First-principles data

Formula  Space group  Theory  Remark  Result
PtCo₂Hf₂  P4/mbm  r²SCAN  -  N(E_F) 0.62 per eV per atom
Ca8Cr3N8  C2/m  HSE06  -  calculated single-spin-channel band gap 2.72 eV
Ir₄Rh₃Fe  C2/m  r²SCAN  -  average QTAIM atomic volume of Fe 9.7 Å³; average QTAIM atomic volume of Rh 13.5 Å³; average QTAIM atomic volume of Ir 15.2 Å³
CoWB  Pnma  r2SCAN + spin-orbit coupling  The undoped crystal's own electrons and holes change the coefficient by 10 μV/K or more up to 10²¹ per cm³ at 300 K, up to 10²¹ at 600 K and up to 10²¹ at 900 K, and the second set's often at heavier doping and lower temperature too. Those values, of which some even have their sign reversed, hang on the overlap, and on giving electrons and holes the same relaxation time. r2SCAN can close a real gap. HSE06 gives these bands no gap  intrinsic carrier concentration at room temperature 1.1e+21 cm⁻³; intrinsic carrier concentration at 600 K 1.3e+21 cm⁻³; intrinsic carrier concentration at 900 K 1.7e+21 cm⁻³